low-temperature covellite (CuS)
functional: HSE06 with spin–orbit coupling
Seebeck coefficient S of the undoped material at 300 K: 5 μV/K
Seebeck coefficient S of the undoped material at 600 K: 10 μV/K
Seebeck coefficient S of the undoped material at 900 K: 16 μV/K

orthorhombic Mn2IrO4 (Imma), Imma-ordered, unlike-pair fraction 46%
functional: DFT-LDA
remark: not the ground state; doubtful: it includes the strain energy of another functional's geometry
E − E(Cmmm ordering): 83.06 meV per atom